First-principles data

rhombohedral InCaF₃ [R3m] by DFT-r2SCAN -> bulk modulus B_0 38 GPa
TaTl3Po4 [I-43m] by r²SCAN+rVV10 -> energy of cohesion 3.30 eV/atom, crystallographic density D_x 9.11 g/cm3, spin-orbit-corrected formation energy per atom -0.063 eV/atom
orthorhombic AuZr₆C₄ [Cmcm] by DFT-r2SCAN -> mean Bader basin volume V_Bader of Zr 13.3 Å^3, mean Bader basin volume V_Bader of Au 28.6 Å^3, mean Bader basin volume V_Bader of C 15.2 Å^3
cubic TlPr₃N(210) surface [Pm3̄m] by DFT-r2SCAN -> workfunction 2.77 eV
tetragonal GaIn₂Y [P4/mmm] by DFT-r2SCAN -> modulus of rigidity 30.7 GPa, Young's modulus 79.6 GPa, Poisson's ratio ν 0.29, crystallographic density D_x 7.06 g/cm3, bulk modulus under hydrostatic loading 64.2 GPa, A^U 0.06
YScAg [I4mm] by HSEsol -> mean atomic volume 24.2 Å^3/atom
monoclinic C₁₄H₁₉N₃ [P2₁] by r²SCAN+rVV10 -> B/G 2.54, longitudinal wave velocity 3.75 km s⁻¹, shear-wave speed c_s 1.91 km s⁻¹, average sound speed v_avg 2.14 km s⁻¹, θ_Debye 312 K, κ_L,min 1.0 W m-1 K-1
monoclinic RhAgTe₄ [P2/m] by r²SCAN+rVV10 -> modulus of rigidity 26.2 GPa, Young's modulus 65.3 GPa, Poisson's ratio ν 0.25, crystallographic density D_x 7.62 g/cm3, bulk modulus under hydrostatic loading 40.7 GPa, A^U 0.66